Calculated properties

[r2SCAN+rVV10] monoclinic La3NSe3 (C2/m): number of electrons in occupied 5d states per La atom = 1.6, barycentre of the filled part of the La 5d band referenced to the valence band edge Ev = -2.39 eV, number of electrons in occupied 4f states per La atom = 0.2, barycentre of the filled part of the La 4f band referenced to the valence band edge Ev = -1.53 eV, number of electrons in occupied 2p states per N atom = 3.8, barycentre of the filled part of the N 2p band referenced to the valence band edge Ev = -1.86 eV
[DFT (r2SCAN)] hexagonal KAu4In6 (P-6m2): number of electrons in occupied 3p states per K atom = 6.0, EF-referenced center of mass of the occupied K 3p partial DOS = -14.85 eV, number of electrons in occupied 5d states per Au atom = 9.6, EF-referenced center of mass of the occupied Au 5d partial DOS = -4.96 eV, number of electrons in occupied 5s states per In atom = 1.3, EF-referenced center of mass of the occupied In 5s partial DOS = -5.29 eV